DFT results

Calculations on PdGeSbO6 in C2/c with r²SCAN yield an elastic modulus c11 of 342 GPa, an elastic modulus c12 of 170 GPa, an elastic modulus c13 of 110 GPa, an elastic modulus c22 of 329 GPa, an elastic modulus c23 of 103 GPa and an elastic modulus c33 of 215 GPa.
Calculations on Nb15MoO40F in C2 with r²SCAN yield an elastic modulus c11 of 300 GPa, an elastic modulus c12 of 128 GPa, an elastic modulus c13 of 94.7 GPa, an elastic modulus c22 of 303 GPa, an elastic modulus c23 of 99.2 GPa and an elastic modulus c33 of 278 GPa.
With r²SCAN, we obtain for cesium nitrate (CsNO3) in Pmmn an elastic modulus c11 of 27.3 GPa, an elastic modulus c12 of 8.1 GPa, an elastic modulus c13 of 11.4 GPa, an elastic modulus c22 of 42.6 GPa, an elastic modulus c23 of 17.9 GPa and an elastic modulus c33 of 41.7 GPa.
Calculations on Ti3MoIr2 in Cmmm with r²SCAN yield an elastic modulus c11 of 361 GPa, an elastic modulus c12 of 172 GPa, an elastic modulus c13 of 160 GPa, an elastic modulus c22 of 374 GPa, an elastic modulus c23 of 153 GPa and an elastic modulus c33 of 348 GPa.
With r²SCAN, we obtain for YSc2Rh in Pnma an elastic modulus c11 of 106 GPa, an elastic modulus c12 of 61.7 GPa, an elastic modulus c13 of 59.5 GPa, an elastic modulus c22 of 83.2 GPa, an elastic modulus c23 of 52.2 GPa and an elastic modulus c33 of 105 GPa.
With r²SCAN, we obtain for CuSnF6 in C2/c an elastic modulus c44 of 24.9 GPa, an elastic modulus c55 of 42.0 GPa, an elastic modulus c66 of 20.5 GPa, an elastic modulus c15 of 4.6 GPa, an elastic modulus c25 of 6.5 GPa and an elastic modulus c35 of 18.1 GPa.
Calculations on ScRuCuZn in Pmmm with r²SCAN yield an elastic modulus c44 of 83.3 GPa, an elastic modulus c55 of 97.2 GPa and an elastic modulus c66 of 67.2 GPa.
Calculations on CaGeSe2 in Pm with r²SCAN+rVV10 and r²SCAN yield an elastic modulus c44 of 12.5 GPa, an elastic modulus c55 of 11.1 GPa, an elastic modulus c66 of 42.9 GPa, an elastic modulus c15 of 1.5 GPa, an elastic modulus c25 of 1.4 GPa and an elastic modulus c35 of 1.4 GPa.